Computed values

Within MACE-MPA-0 (machine-learned potential), Ru7Co intermetallic (space group P-6m2) is found to have a unit cell volume of 108.5 Å³, a number of formula units Z of 1 and a volume per atom of 13.56 Å³.